PET-OMat-S (machine-learned potential) gives W2Ru7Co (space group P3m1, no. 156) a C44 of 113.5 GPa, a VRH Poisson's ratio of 0.305, a polycrystalline P-wave velocity of 5.636 km/s, a polycrystalline transverse sound velocity of 2.984 km/s and a ΘD (elastic) of 412.0 K. MACE-MPA-0 (machine-learned potential) gives Zn2GePbAs4 (space group I-42m, no. 121) a C44 of 27.76 GPa, a VRH Poisson's ratio of 0.330, a polycrystalline P-wave velocity of 3.776 km/s, a polycrystalline transverse sound velocity of 1.903 km/s and a ΘD (elastic) of 216.2 K. MACE-MPA-0 (machine-learned potential) predicts that AgTiTe2 (space group Cm, no. 8) has a C44 of 14.23 GPa, a frequency of the highest optical mode at Γ in the computed cell of 214.0 1/cm, a VRH Poisson's ratio of 0.360, a polycrystalline P-wave velocity of 3.248 km/s, a polycrystalline transverse sound velocity of 1.520 km/s and a ΘD (elastic) of 170.6 K. EAM (force field) gives ZrAg3 (space group P63/mmc) a C44 of 19.39 GPa and a VRH Poisson's ratio of 0.410. PET-MAD-S 1.6 (machine-learned potential) predicts that Al5Zn (space group P-6m2, no. 187) has a C44 of 6.73 GPa and a VRH Poisson's ratio of 0.399. PET-OMat-S (machine-learned potential) gives Tm2PdPtBi2 (space group P-4m2, no. 115) a C44 of 45.28 GPa, a VRH Poisson's ratio of 0.290, a polycrystalline P-wave velocity of 3.453 km/s, a polycrystalline transverse sound velocity of 1.878 km/s and a ΘD (elastic) of 213.5 K. PET-OMat-S (machine-learned potential) predicts that Mg3Cu4Sn (space group I4/mmm) (on the lattice of Mg3Cu4Al) has a C44 of 71.67 GPa, a VRH Poisson's ratio of 0.327, a polycrystalline P-wave velocity of 4.973 km/s, a polycrystalline transverse sound velocity of 2.521 km/s and a ΘD (elastic) of 342.6 K. PET-OMat-S (machine-learned potential) gives Mo3MnSn2C2 (space group P3m1, no. 156) a C44 of 42.40 GPa, a VRH Poisson's ratio of 0.311, a polycrystalline P-wave velocity of 4.522 km/s, a polycrystalline transverse sound velocity of 2.367 km/s and a ΘD (elastic) of 324.6 K. r2SCAN gives Pt (space group Fm-3m, no. 225) a C44 of 54.5 GPa and a C66 of 54.5 GPa. Experiment gives it a C44 of 76.5 GPa (single crystal, 300 K). SevenNet-0 (machine-learned potential) gives Sc4Co3 (space group R-3m, no. 166) a C44 of 36.11 GPa, a VRH Poisson's ratio of 0.352, a polycrystalline P-wave velocity of 4.941 km/s, a polycrystalline transverse sound velocity of 2.361 km/s and a ΘD (elastic) of 305.8 K. PET-MAD-S 1.6 (machine-learned potential) predicts that Ta10Ge7 (space group P-31m, no. 162) has a C44 of 78.80 GPa, a VRH Poisson's ratio of 0.274, a polycrystalline P-wave velocity of 4.567 km/s, a polycrystalline transverse sound velocity of 2.547 km/s and a ΘD (elastic) of 331.6 K. PET-MAD-S 1.6 (machine-learned potential) predicts that Fr2HfF6 (space group P-3m1, no. 164) has a C44 of 12.67 GPa, a VRH Poisson's ratio of 0.294, a polycrystalline P-wave velocity of 2.258 km/s, a polycrystalline transverse sound velocity of 1.219 km/s and a ΘD (elastic) of 144.8 K. PBEsol predicts that ε-Mn4N has a C44 of 142.1 GPa, a largest atomic spin magnetic moment of 3.067 Bohr magnetons, a VRH Poisson's ratio of 0.233, a polycrystalline P-wave velocity of 7.668 km/s, a polycrystalline transverse sound velocity of 4.522 km/s and a ΘD (elastic) of 692.2 K. Measurements on it find an ordered moment of 3.8 μB (for Mn, 1a site). PET-OMAD-S (machine-learned potential) gives YAu2Al3 (space group P6/mmm, no. 191) a C44 of 54.33 GPa, a VRH Poisson's ratio of 0.284, a polycrystalline P-wave velocity of 4.570 km/s, a polycrystalline transverse sound velocity of 2.512 km/s and a ΘD (elastic) of 316.8 K. PET-MAD-S 1.6 (machine-learned potential) predicts that Y3CdAl3Ge2 (space group P-62m, no. 189) has a C44 of 46.22 GPa, a VRH Poisson's ratio of 0.299, a polycrystalline P-wave velocity of 4.782 km/s, a polycrystalline transverse sound velocity of 2.562 km/s and a ΘD (elastic) of 309.0 K. PET-OMAD-S (machine-learned potential) predicts that InGa3P3Sb (space group R3m) has a C44 of 29.83 GPa, a VRH Poisson's ratio of 0.283, a Vickers hardness HV from an empirical formula of 5.001 GPa, a polycrystalline P-wave velocity of 4.786 km/s, a polycrystalline transverse sound velocity of 2.632 km/s and a ΘD (elastic) of 305.4 K. SevenNet-0 (machine-learned potential) predicts that Ru4IrNi2 (space group P3m1, no. 156) has a C44 of 36.54 GPa and a VRH Poisson's ratio of 0.422. MACE-MPA-0 (machine-learned potential) gives Ti8Al2CN5 (space group P-3m1, no. 164) a C44 of 149.5 GPa and a VRH Poisson's ratio of 0.217. SevenNet-l3i5 (machine-learned potential) predicts that PdTl2F5 (space group P4/mmm) has a C44 of 6.44 GPa, a VRH Poisson's ratio of 0.306, a polycrystalline P-wave velocity of 2.353 km/s, a polycrystalline transverse sound velocity of 1.244 km/s and a ΘD (elastic) of 151.4 K. PBEsol predicts that Na2SrCoO4 (space group I-4, no. 82) has a C44 of 20.66 GPa, a largest atomic spin magnetic moment of 1.891 Bohr magnetons, a VRH Poisson's ratio of 0.298, a polycrystalline P-wave velocity of 5.444 km/s, a polycrystalline transverse sound velocity of 2.919 km/s and a ΘD (elastic) of 411.9 K. PET-OMat-S (machine-learned potential) gives ZrNi2Zn3 (space group P6/mmm, no. 191) a C44 of 63.38 GPa, a VRH Poisson's ratio of 0.290, a polycrystalline P-wave velocity of 5.306 km/s, a polycrystalline transverse sound velocity of 2.886 km/s and a ΘD (elastic) of 394.2 K. PBEsol predicts that LiUO3 (space group R-3c) has a C44 of 71.38 GPa, a VRH Poisson's ratio of 0.302, a polycrystalline P-wave velocity of 5.146 km/s, a polycrystalline transverse sound velocity of 2.742 km/s and a ΘD (elastic) of 390.9 K. MACE-MPA-0 (machine-learned potential) predicts that Zr2FeSi3 (space group P63/mmc, no. 194) has a C44 of 78.94 GPa, a VRH Poisson's ratio of 0.281, a polycrystalline P-wave velocity of 6.773 km/s, a polycrystalline transverse sound velocity of 3.741 km/s and a ΘD (elastic) of 507.6 K. PET-OMAD-S (machine-learned potential) gives MgAg2SiS4 (space group I-42m) a C44 of 23.93 GPa, a VRH Poisson's ratio of 0.372, a polycrystalline P-wave velocity of 4.759 km/s, a polycrystalline transverse sound velocity of 2.148 km/s and a ΘD (elastic) of 261.0 K.